Simulation summary

| Crystal | Symmetry | Functional | Remark | Result |
|---|---|---|---|---|
| InGeAsS | P3m1 | hybrid DFT (HSE06) | - | ion-clamped dielectric constant 8.71; index of refraction 2.95; optical anisotropy Δn 0.381; normal-incidence reflectivity from ε_∞ 0.244; electronic polarizability 17.3 Å³ per formula unit |
| MnFe3O5 | Cmcm | hybrid DFT (HSE06) | - | ion-clamped dielectric constant 6.08; index of refraction 2.47; optical anisotropy Δn 0.186; normal-incidence reflectivity from ε_∞ 0.179; electronic polarizability 13.8 Å³ per formula unit |
| BaCu₂(AsO₄)₂ | P2₁/c | r2SCAN and HSE06 | - | ion-clamped dielectric constant 3.22; ε_0 − ε_∞ 7.32; index of refraction 1.80; optical anisotropy Δn 0.028; normal-incidence reflectivity from ε_∞ 0.081; electronic polarizability 18.5 Å³ per formula unit |
| magnesium hexafluoroantimonate (MgSb₂F₁₂) | C2 | hybrid DFT (HSE06) | - | ion-clamped dielectric constant 2.08; index of refraction 1.44; optical anisotropy Δn 0.007; normal-incidence reflectivity from ε_∞ 0.033; electronic polarizability 11.9 Å³ per formula unit |
| TlBiP₂S₆ | P2₁ | hybrid DFT (HSE06) | - | ion-clamped dielectric constant 6.26; index of refraction 2.50; optical anisotropy Δn 0.072; normal-incidence reflectivity from ε_∞ 0.184; electronic polarizability 38.0 Å³ per formula unit |
| Cs4Bi2CdCl12 | R-3m | r2SCAN and r2SCAN+rVV10 | - | ion-clamped dielectric constant 3.23; ε_0 − ε_∞ 5.22; index of refraction 1.80; optical anisotropy Δn 0.003; normal-incidence reflectivity from ε_∞ 0.081; electronic polarizability 61.6 Å³ per formula unit |
| Mg₃₀ZnNiO₃₂ | P4/mmm | hybrid DFT (HSE06) | - | ion-clamped dielectric constant 3.06; index of refraction 1.75; optical anisotropy Δn 0.000; normal-incidence reflectivity from ε_∞ 0.074; electronic polarizability 57.8 Å³ per formula unit |
| BeSnN₂ | I4̄2d | hybrid DFT (HSE06) | - | ion-clamped dielectric constant 5.79; index of refraction 2.41; optical anisotropy Δn 0.038; normal-incidence reflectivity from ε_∞ 0.170; electronic polarizability 6.46 Å³ per formula unit |
| AgPdO2 | P2/m | DFT (r2SCAN) | - | ion-clamped dielectric constant 12.3; ε_0 − ε_∞ 5.63; index of refraction 3.50; optical anisotropy Δn 0.486; normal-incidence reflectivity from ε_∞ 0.309; electronic polarizability 9.95 Å³ per formula unit |
| LiSrSb | Pnma | hybrid DFT (HSE06) | - | ion-clamped dielectric constant 8.55; index of refraction 2.92; optical anisotropy Δn 0.045; normal-incidence reflectivity from ε_∞ 0.241; electronic polarizability 13.9 Å³ per formula unit |
| ScIn₃S₆ | R3 | DFT (r2SCAN) | - | ion-clamped dielectric constant 7.75; ε_0 − ε_∞ 12.1; index of refraction 2.78; optical anisotropy Δn 0.021; normal-incidence reflectivity from ε_∞ 0.222; electronic polarizability 36.4 Å³ per formula unit |
| SrCrF₆ | C2/m | r2SCAN+U and HSE06 | has imaginary modes | ion-clamped dielectric constant 2.54; index of refraction 1.60; optical anisotropy Δn 0.062; normal-incidence reflectivity from ε_∞ 0.053; electronic polarizability 8.12 Å³ per formula unit; highest LO frequency of the IR-active modes 723 cm⁻¹ |